SnHgS2 (P-4m2) by r2SCAN (remark: doubtful: the gap is so narrow that the bands may be crossed or inverted) → theoretical minimum vertical band gap 0.799 eV
hexagonal Mo<sub>3</sub>RaTe<sub>3</sub> (P6<sub>3</sub>/m, no. 176) by r2SCAN+rVV10 → theoretical electronic band gap 0.00 eV
(11-20)-oriented trigonal BAlN<sub>2</sub> surface (P3m1, no. 156), film 5.7 angstroms in thickness by HSE06 → theoretical minimum vertical band gap 3.449 eV
BaAgBi (P63/mmc), at 1 GPa by PBEsol → lowest ω<sub>opt</sub>(Γ) (< 0 if imaginary) 27.62 cm^-1
sulvanite Cu3NbTe4 (P-43m) by r2SCAN → ε<sub>∞</sub> (r2SCAN) 8.96
Rb2MgGe4 (F-43m) by HSE06 → theoretical electronic band gap 1.40 eV
Cu2O, doped with 10^16 cm⁻³ N, grown at 1100 °C with anion share 1 by VASP (PBEsol with hybrid band edges) → thermal ionisation energy of the acceptor 0.512 eV, log₁₀ of the solute saturation concentration in cm⁻³ 15.93, supersaturation (μ − μ<sub>sat</sub>) 0.0180 eV
LiZrRuSn (F-43m) by a learned potential, harmonic, on a structure that the potential relaxed and DFT didn't → lowest Γ-point optical phonon frequency from a machine-learned potential (negative if imaginary) 148 cm^-1, MLIP highest zone-center phonon frequency without the non-analytical correction 401 cm^-1, minimum phonon frequency over cell-doubling q-points with a machine-learned interatomic potential (negative values denote imaginary frequencies) 95 cm^-1, MLIP minimum phonon frequency ω<sub>min</sub> (negative if imaginary, otherwise 0) 0 cm^-1, highest phonon wavenumber calculated with a machine-learning force field 407 cm^-1, mean phonon frequency ⟨ω⟩ (MLIP) 205 cm^-1
orthorhombic V<sub>2</sub>SiP (Pmn2<sub>1</sub>, no. 31) by r2SCAN → density 4.96 g/cm3, energy relative to competing phases 193 meV atom⁻¹, energy of cohesion 4.91 eV/atom, DOS at E<sub>F</sub> 0.50 per eV per atom
WS<sub>2</sub>:Nb ([Nb] = 10^20.5 cm⁻³, growth temperature 1100 °C, anion share 0.65) by our DFT code (r2SCAN) → log10 of the free hole concentration p in cm⁻³ 20.50, supersaturation (μ − μ<sub>sat</sub>) -0.209 eV
monoclinic SbAsTeS (P2<sub>1</sub>/m, no. 11) by r2SCAN+rVV10 → energy cost of exfoliation per unit area (ΔE<sub>exf</sub>) 17.6 meV Å⁻²
Hg2PdF4 (Immm) by HSE06 → theoretical minimum direct band gap 2.92 eV
hexagonal ZrHf<sub>3</sub>N<sub>4</sub> (P-6m2, no. 187) by SevenNet-0 (machine-learned potential) → lowest ω<sub>opt</sub>(Γ) (< 0 if imaginary) 78.29 cm^-1
trigonal AcLaCs<sub>2</sub>O<sub>4</sub> (P-3m1, no. 164) by HSE06 → magnetization M 0.00 μB/atom
triclinic Ni<sub>5</sub>Na<sub>3</sub>O<sub>10</sub>Br<sub>2</sub> (P1, no. 1) by r2SCAN+rVV10 → density 3.97 g/cm3, energy relative to competing phases 35 meV atom⁻¹, energy of cohesion 4.18 eV/atom
orthorhombic CsSbF<sub>4</sub> (Pmmn, no. 59) by r2SCAN+rVV10 → theoretical electronic band gap 4.52 eV
tetragonal AlBAs<sub>2</sub> (P-4m2, no. 115), +2% (001) biaxial strain, out-of-plane dimension fixed by WC → harmonic average of the effective mass of holes over crystal directions 0.204 m_0
hcp Au (P63/mmc), (10-10) surface, 20.2 Å film by EAM (force field) → surface energy 1.28 J/m2 [lab value: Au (Fm-3m): mean surface energy 1.35 J/m²]
Rb2Au3 (Immm) by PBE → formation enthalpy -0.31 eV/atom
orthorhombic Y<sub>2</sub>Se<sub>3</sub> (Cmcm, no. 63) by r2SCAN+D4 → theoretical electronic band gap 0.81 eV
monoclinic MoK<sub>2</sub>O<sub>4</sub> (C2/m, no. 12) by r2SCAN → density 3.12 g/cm3, energy relative to competing phases -135 meV atom⁻¹, energy of cohesion 4.95 eV/atom [lab value: density 3.105 g/cm³ (monoclinic, X-ray powder diffraction)]
WSe<sub>2</sub>:Nb ([Nb] = 10^20.51 cm⁻³, growth temperature 1100 °C, anion share 0.55) by our DFT code (r2SCAN) (remark: an upper limit) → common logarithm of the compensating charge per cubic centimetre 12
rhombohedral Ti<sub>3</sub>Cu<sub>2</sub>TeP<sub>6</sub>O<sub>24</sub> (R3, no. 146) by SCAN (remark: doubtful: it includes the strain energy of another functional's geometry) → formation enthalpy -2.41 eV/atom
rhombohedral FeMn<sub>2</sub>NiO<sub>6</sub> (R3, no. 146) by r2SCAN → density 5.41 g/cm3, energy of cohesion 4.98 eV/atom